First-principles data

Compound; Space group; Functional; Result
HSe; #2; GGA-PBEsol; "unit cell volume (Z = 2) 70.40 Å³; volume per atom 17.60 Å³"
Ti₂Mg₂K₃F₁₃; #38; r2SCAN+U; "unit cell volume 581.6 Å³; number of atoms in the cell 40"
MnFe2Co; P3m1; PET-OMat-S (machine-learned potential); cell volume V (Z = 1) 41.24 Å³
Pt2BrCl3; P21; r2SCAN+rVV10; volume of the unit cell (12 atoms) 284.9 Å³